Computed values

tetragonal Ti2TaZn2 (I4/mmm) was studied in r2SCAN meta-GGA, where its unit cell volume (Z = 2) equals 160.7 Å³.
Within PET-OMat-S (machine-learned potential), monoclinic NiTa2O6 (C2/m) is found to have a unit cell volume (Z = 2) of 225.6 Å³.
Within r2SCAN+rVV10, orthorhombic V5As3 (Pnma) is found to have a unit cell volume (Z = 4) of 476.8 Å³ and a volume per atom of 14.90 Å³.
cubic K3SbSe3 (P213) was studied in r2SCAN+rVV10, where its unit cell volume (28 atoms) equals 915.6 Å³ and its volume per atom equals 32.70 Å³.
Within GGA-PBEsol, BaSnS2 (P21/c) is found to have a unit cell volume of 447.8 Å³, a number of formula units Z of 4 and a volume per atom of 27.99 Å³.
tetragonal KNi2As2 (I4/mmm) was studied in r2SCAN meta-GGA, where its unit cell volume equals 201.1 Å³ and its number of atoms in the cell equals 10.
TaTiMo2 (C2/m) was studied in SevenNet-0 (machine-learned potential), where its unit cell volume (8 atoms) equals 132.4 Å³.
Within r2SCAN meta-GGA, Ag4Al2Si3O10 (Pmm2) is found to have a unit cell volume (19 atoms) of 328.3 Å³.
tetragonal Ti4MoC5 (I4/m) was studied in r2SCAN meta-GGA, where its unit cell volume (20 atoms) equals 202.2 Å³.
monoclinic CsHf2Te3Se (P21/m) was studied in r2SCAN+rVV10, where its unit cell volume (Z = 2) equals 496.9 Å³.
argyrodite-type Ag8SiS6 (Pna21) was studied in r2SCAN+rVV10 (remark: it relaxed far from the starting structure), where its unit cell volume (Z = 4) equals 1160 Å³ and its volume per atom equals 19.33 Å³.
Ta2Re7 (P-3m1) was studied in r2SCAN meta-GGA, where its unit cell volume equals 138.8 Å³ and its number of atoms in the cell equals 9.
Within r2SCAN meta-GGA, BaY2O4 (Fd-3m) is found to have a unit cell volume (Z = 8) of 986.9 Å³ and a volume per atom of 17.62 Å³.
triclinic SnS4 (P-1) was studied in r2SCAN+rVV10, where its unit cell volume equals 371.1 Å³, its number of formula units Z equals 3 and its volume per atom equals 24.74 Å³.
Within MS1, cubic CoMgSb (F-43m) is found to have a unit cell volume (12 atoms) of 215.1 Å³ and a volume per atom of 17.92 Å³.
cubic Tl3NbSe4 (I-43m) was studied in TPSSh, where its unit cell volume equals 501.1 Å³ and its number of atoms in the cell equals 16.
monoclinic ordered GeS0.5Se1.5 (Cm) was studied in r2SCAN+D3(BJ), where its unit cell volume (12 atoms) equals 342.1 Å³ and its volume per atom equals 28.51 Å³.
orthorhombic HfSi2 (Pmmn) was studied in r2SCAN meta-GGA, where its unit cell volume (Z = 8) equals 391.2 Å³.
monoclinic Ba2Ir3Pt (C2/c) was studied in PET-OMat-S (machine-learned potential), where its unit cell volume equals 508.5 Å³ and its number of formula units Z equals 4.
Within GGA-PBEsol, Y2PdPtGa4Al8 (I4/mmm) is found to have a unit cell volume of 579.5 Å³ and a number of formula units Z of 2.
C17H14FNO3 (P21) was studied in r2SCAN+rVV10, where its unit cell volume (72 atoms) equals 694.8 Å³.
Within r2SCAN meta-GGA, Eu2Ti2O7 pyrochlore is found to have a unit cell volume of 1061 Å³, a number of formula units Z of 8 and a volume per atom of 12.06 Å³.
Within r2SCAN meta-GGA, Hg5Se4S (R3m) is found to have a unit cell volume (hexagonal axes) of 863.7 Å³, a number of atoms in the cell of 30 and a volume per atom of 28.79 Å³.
Within HSE06 hybrid DFT, rhombohedral K7NaSn8O12 (R3) is found to have a unit cell volume (hexagonal axes) of 1746 Å³ and a number of formula units Z of 3.
SrLaSe2 (P4/nmm) was studied in r2SCAN meta-GGA, where its unit cell volume equals 235.5 Å³ and its number of formula units Z equals 2.
Within GGA-PBEsol, rhombohedral AlFeO3 (R3c) (remark: not the ground state) is found to have a unit cell volume (hexagonal axes) of 278.6 Å³ and a number of atoms in the cell of 30.
Within r2SCAN+rVV10, monoclinic TlMgScS3 (P2/m) is found to have a unit cell volume (12 atoms) of 254.5 Å³ and a volume per atom of 21.21 Å³.
tetragonal NaMgAs (P4/nmm) was studied in PET-MAD-S 1.6 (machine-learned potential), where its unit cell volume equals 136.3 Å³ and its number of formula units Z equals 2.
orthorhombic GeO (Imm2) was studied in rVV10, where its unit cell volume equals 158.8 Å³, its number of atoms in the cell equals 8 and its volume per atom equals 19.85 Å³.
Within rev-vdW-DF2, Sc2NCl2 (P-3m1) is found to have a unit cell volume (Z = 1) of 85.15 Å³.
PtAl2 (P4/mmm) was studied in GGA-PBEsol, where its unit cell volume (Z = 1) equals 52.04 Å³ and its volume per atom equals 17.35 Å³.
orthorhombic BaYCuTeSe2 (Cmcm) was studied in HSE06 hybrid DFT, where its unit cell volume equals 689.5 Å³, its number of atoms in the cell equals 24 and its volume per atom equals 28.73 Å³.